Calculated properties

When Sc₈IrPd₂ (C2/m, #12) is calculated with DFT-r2SCAN, the ρλ along the worst axis is 45.3 ×10⁻¹⁶ Ω m². We ran r2SCAN+rVV10 with HSE06 band edges on tetragonal AgGaSe₂(103)/tetragonal CuAlTe₂(103) (remark: not checked against measurements) and found that its ΔE_v (AgGaSe₂ relative to CuAlTe₂) is -0.57 eV and its ΔE_c (AgGaSe₂ relative to CuAlTe₂) is -1.29 eV. When the F_{Se} defect in 2H-tungsten diselenide (P6₃/mmc, #194) is calculated with r2SCAN+rVV10 with HSE06 band edges, the zero-phonon transition energy for hole capture by the q = 0 defect is 0.82 eV, the relaxation energy E_rel (hole capture, initial charge 0) is 0.42 eV, the mean phonon energy ħω for hole capture at q = 0 is 19 meV, the lower bound on the electron–phonon coupling strength (Huang–Rhys S) for hole capture at defect charge 0 is 22.2, the classical barrier for nonradiative hole capture in charge state 0 is 0.10 eV and the PL band maximum ħω_max for radiative capture of a VBM hole in charge state 0 is 0.40 eV. We ran DFT-HSE06 on CuLi2IrH6 (P-3m1) and found that its atomic volume is 10 A^3/atom.